Simulation summary

When tetragonal Sc₄Co₄Ge₅Si₂ in I4/mmm is calculated with DFT (PBE), the largest spin moment on one atom is 0.000 μB.